DFT results

## CoMgO6Te (space group P-31c)
HSE06 results
maximum absolute local magnetic moment on Co (atomic-sphere integration): 0.97 Bohr magnetons

## AgInMn2Te4 (space group I-42m)
PBEsol results
theoretical lowest direct band-gap energy E_dir: 1.095 eV

## A15 SnV3 (space group Pm-3n), spin polarization neglected
r2SCAN results
volumetric mass density: 7.50 g/cc
cohesive energy per atom: 4.42 eV/atom
density of states at the Fermi energy: 1.425 per eV per atom

## rhombohedral Bi2Se3 (space group R-3m), Bi_i
HSE06 results
remark: further charges may be stable
(3+/2+) level relative to the valence band maximum: 0.78 eV
(3+/2+) level's depth below the conduction band minimum: 0.01 eV
(2+/1+) level relative to the valence band maximum: 0.79 eV
(2+/1+) level's depth below the conduction band minimum: 0.00 eV
(1+/0) level relative to the valence band maximum: 0.79 eV
(1+/0) level's depth below the conduction band minimum: 0.00 eV

## SnO (space group Pbcm), holes
HSE06 with spin–orbit coupling results
thermopower S with 1e+18 carriers/cm³ at 300 K: 681 uV/K
thermopower S with 1e+19 carriers/cm³ at 300 K: 483 uV/K
thermopower S with 1e+20 carriers/cm³ at 300 K: 286 uV/K
thermopower S with 1e+21 carriers/cm³ at 300 K: 107 uV/K

## TiRhCoGa (space group F-43m)
EV93 results
remark: not the ground state
total magnetic moment per atom: 0.25 μB per atom

## SnTe3 (space group P4/mmm), (001) surface
r2SCAN+rVV10 results
surface energy: 0.32 J m-2

## HfMn5V4 (space group P4/mmm)
r2SCAN results
mean Bader effective charge Q_B of Hf: 0.84 e
mean Bader effective charge Q_B of V: 0.55 e
mean Bader effective charge Q_B of Mn: -0.61 e

## Ca2NiRuSi2 (space group P-4m2)
r2SCAN results
λ at the reflectance dip: 430 nm
R_min at the reflectivity dip: 34 %

## W3Ta gate electrode on a-SiO2
r2SCAN with HSE06 band edges results
remark: a learned potential made the glass; doubtful
Φ_Bp: 5.069 eV

## Al4Bi2O9 (space group Pbam)
r2SCAN results
c_V(298 K): 0.392 J/g·K

## HfLiRbSe3 (space group Cmcm)
r2SCAN+rVV10 results
effective mass of electrons along the crystallographic a axis: 0.32 m0
electron mass parallel to the c-axis: 0.43 m0
m_e*[010]: 18 m0

## Cu5PZn (space group P4/mmm)
r2SCAN results
volume-specific absorption cross-section σ_abs/V of a small sphere in H₂O (400–700 nm): 24 μm²/μm³
volume-specific absorption cross-section σ_abs/V of a small sphere in H₂O (700–1350 nm): 4.2 μm²/μm³

## AuH6RbSi (space group P1)
r2SCAN results
m*_DOS (electrons): 1.6 m0
effective DOS N_c (T = 300 K): 4.9e+19 per cm³
energy separation to the next conduction band: 0.53 eV
hole effective mass: 6.2 m0
valence band DOS mass: 10 m0
N_V (300 K): 8.3e+20 per cm³

## Ga4Pd2Sr3 (space group C2/m)
r2SCAN results
stiffness matrix element C46: 3.8 GPa

## Ba2Mg3Si4 (space group C2/m)
r2SCAN results
average second-order on-site IFC of Ba atoms: 73 N/m
average second-order on-site IFC of Mg atoms: 71 N/m
average second-order on-site IFC of Si atoms: 102 N/m

## AuCsS (space group Cmcm)
r2SCAN results
remark: without LO-TO splitting
ω_max(Γ): 327 cm-1

## Cl5CoKSr (space group C2/c)
r2SCAN+U+rVV10 results
atomic volume: 30.3 Å³/atom

## CdSeTe4Zn4 (space group Imm2), (100) surface, 4.3 Å thick
rev-vdW-DF2 results
VBM depth below vacuum: 5.50 eV

## KTl (space group P63/mmc), Au_Tl (site 1 of 2), on 1 of 16 sublattice sites
HSE06 results
largest on-site spin moment: 0.108 Bohr magnetons

## CaMn3P2 (space group C2/m)
r2SCAN results
B_0: 53 GPa

## Ba2Ca2P2S (space group I4/mmm)
HSE06 with spin–orbit coupling results
undoped electrical conductivity over relaxation time along the a axis at 600 K: 0.00015 ×10¹⁸ per Ω m s
undoped electrical conductivity over relaxation time along the a axis at 900 K: 0.011 ×10¹⁸ per Ω m s
conductivity-to-relaxation-time ratio (undoped, c direction, 600 K): 8.9e-05 ×10¹⁸ per Ω m s
conductivity-to-relaxation-time ratio (undoped, c direction, 900 K): 0.0045 ×10¹⁸ per Ω m s

## Li2SO4 (space group Cmcm)
r2SCAN results
stiffness matrix element C44: 46.0 GPa
stiffness matrix element C55: 19.7 GPa
stiffness matrix element C66: 27.3 GPa

## BaNi3Ga2 (space group P6/mmm)
BEEF-vdW results
atomic volume: 17.3 Å³/atom